First-principles data

LiTaOF4 [P4/n]
functional: r2SCANh
magnetic moment: 0.00 μB per formula unit

NaSmTe2 [R-3m]
functional: HISS
remark: other calculations of this phase find no net moment
net magnetisation: 5.0 μB per formula unit

CePd2P2 [I4/mmm]
functional: WC
total spin moment per formula unit: 0.48 μB

LiNiSi2 [Cmcm]
functional: GGA-PBE
total magnetic moment: 0.00 μB/formula unit

V4GaSnN2 [P-6m2]
functional: r²SCAN
total spin moment: 0.00 μB per formula unit

chromium(II) orthosilicate [Fddd]
functional: HSE
net magnetic moment: 0.00 μB per formula unit

Mn2Ge [P63/mmc]
functional: LDA
remark: other calculations of this phase find no net moment
magnetic moment: 3.07 μB per formula unit

thallium oxychloride [P42/nmc]
functional: r2SCAN+rVV10
total spin moment: 0.00 μB/formula unit